## iron osmium vanadium oxide (FeOs2VO8) in Cmcm
DFT-r2SCAN results
largest atomic spin magnetic moment: 3.880 μ_B